Computed values

rev-vdW-DF2 gives a (110) slab of NbAs<sub>2</sub> in C2/m, No. 12 (film thickness 9.3 Å) (remark: doubtful: it includes the strain energy of another functional's geometry) a γ<sub>surf</sub> of 1.55 J/m^2. PBEsol gives a (0001) slab of Ti<sub>8</sub>Ga<sub>2</sub>Sb<sub>3</sub>N<sub>4</sub> in R3, No. 146 a γ<sub>surf</sub> of 0.07 J/m^2.